DFT results

When CaCuAsO4 (space group Imma) is calculated with r²SCAN+SOC, the thermoelectric power of the undoped crystal at 900 K with density-of-states scattering is -926 uV/K.

When SrIn2 (space group P63/mmc) is calculated with r²SCAN+SOC (remark: The undoped crystal's own electrons and holes change the coefficient by 10 μV/K or more up to 10²⁰ per cm³ at 300 K, up to 10²⁰ at 600 K and up to 10²⁰ at 900 K, and the second set's often at heavier doping and lower temperature too. Those values, of which some even have their sign reversed, hang on the overlap, and on giving electrons and holes the same relaxation time. r2SCAN can close a real gap. HSE06 gives these bands no gap), the thermoelectric power of the undoped crystal at 300 K with density-of-states scattering is 2 uV/K.

When Hf2RuPdSb2 (space group I-42d) is calculated with r²SCAN+SOC (remark: The undoped crystal's own electrons and holes change the coefficient by 10 μV/K or more up to 10¹⁸ per cm³ at 900 K, and the second set's often at heavier doping and lower temperature too. Those values hang on the gap, and on giving electrons and holes the same relaxation time. HSE06 gives these bands a gap of 1.12 eV), the thermoelectric power of the undoped crystal at 600 K with density-of-states scattering is -93 uV/K and the thermoelectric power of the undoped crystal at 900 K with density-of-states scattering is -123 uV/K.

We ran r²SCAN+SOC on tantalum oxide nitride (space group I41md) and found that its thermoelectric power of the undoped crystal at 900 K with density-of-states scattering is -716 uV/K.

When spinel ZnSc2S4 is calculated with HSE06+SOC, the thermoelectric power of the undoped crystal at 900 K with density-of-states scattering is -831 uV/K.

We ran HSE06+SOC on 3R-tungsten(IV) sulfide (space group R3m) and found that its thermoelectric power of the undoped crystal at 900 K with density-of-states scattering is 504 uV/K.

We ran HSE06+SOC on ordered Hg0.5Zn0.5S (space group Pmn21) and found that its thermoelectric power of the undoped crystal at 900 K with density-of-states scattering is -811 uV/K.

When Cd4BeTe5 (space group I-4) is calculated with HSE06+SOC, the thermoelectric power of the undoped crystal at 900 K with density-of-states scattering is -932 uV/K.